First-principles data

[DFT (LDA)] P₂SSe₂ (R3̄m, no. 166): V/N = 19.2 Å³ per atom
[SevenNet-l3i5 (machine-learned potential)] ScCo₂In (Fm3̄m, no. 225): formation energy per atom = -0.28 eV atom⁻¹
[HSE06 + spin-orbit coupling] BaLaCuTe₂Se (Cmcm, no. 63), electron transport: absolute Seebeck coefficient S(T = 600 K) at doping level N = 1e+18 cm⁻³ = -492 μV K⁻¹, absolute Seebeck coefficient S(T = 600 K) at doping level N = 1e+19 cm⁻³ = -296 μV K⁻¹, absolute Seebeck coefficient S(T = 600 K) at doping level N = 1e+20 cm⁻³ = -123 μV K⁻¹
[DFT-HSE06] Pb₄S₃Se (Fmm2, no. 42), neutral S_Pb (next to 5 S and 1 Se), 32-atom host supercell: theoretical largest eigenvalue gap in the neighborhood of the Fermi level = 0.486 eV, theoretical energy gap between occupied and unoccupied states = 0.146 eV, net μ_spin per cell = 2 μB, largest on-site spin moment = 0.606 μB
[DFT-r2SCAN] Y₂Sc₃S₄ (P3̄m1, no. 164): ratio of absorption cross-section to particle volume for a small sphere suspended in water at wavelengths of 400 to 700 nm = 42 μm²/μm³, ratio of absorption cross-section to particle volume for a small sphere suspended in water at wavelengths of 700 to 1350 nm = 8.0 μm²/μm³
[DFT-HSE06] ullmannite-type IrBiS: theoretical energy band gap = 1.47 eV
[DFT-r2SCAN] cubic GaSb, V_Sb (remark: v_Sb can rearrange into a lower defect; at or just beyond a band edge in HSE06): (+/3+) defect level above the top of the valence band = -0.31 eV
[DFT-r2SCAN] BaBi(CO₃)₂ (C2/c, no. 15): width of the hyperbolic region = 2.16 eV, mean imaginary dielectric constant ε₂ due to interband transitions at wavelengths of 800 to 2500 nm = 0.01
[r2SCAN+rVV10 shifted to the HSE06 gap] C₂₄H₂₀N₂O₁₀Pb₂ (P1̄, no. 2): 589 nm refractive index for polarization 30° off the c-axis = 1.75, 589 nm refractive index along an indicatrix axis inclined at 16° to b = 1.89, real part of the refractive index at 589 nm with the electric field 42° off the a axis = 1.94
[r2SCAN+rVV10] CrTiBr₆ (P3̄1c, no. 163): interlayer slip barrier per unit area = 1.39 meV/Å², sliding barrier ΔE_slide (larger value if there are two inequivalent gaps) = 1.39 meV/Å²
[DFT-r2SCAN] FeCo₂Al₈ (Immm, no. 71): C44 = 114 GPa, C55 = 116 GPa, C66 = 78.6 GPa
[DFT-r2SCAN] Ag₂Cr₃SbS₈ (R3̄m, no. 166): modulus of elasticity in shear = 32.4 GPa, elastic modulus = 86.1 GPa, ν = 0.33, density = 4.53 g/cm³, bulk modulus −V(∂P/∂V) = 83.0 GPa, universal anisotropy index A^U = 0.45
[r2SCAN+rVV10] Cs2NbNiS4 (Fddd): spacing between the uppermost valence band and the next one of like spin = 0.00 eV
[DFT-r2SCAN] Sr₃Rh₃Si₂ (Pnma, no. 62): V/N = 22.1 Å³ per atom
[r2SCAN with HSE06 band edges] MgS (R3m), N on S's site, site 3a at 0 0 0.08, in the growth that favours it most: formation energy (E_F = E_g/2) = 1.54 eV
[r2SCAN+U] NiSnF₆ (R3̄, no. 148), at 300 kelvin: wavenumber below which vibrational modes carry 50% of the heat current = 63 cm-1, wavenumber below which vibrational modes carry 90% of the heat current = 134 cm-1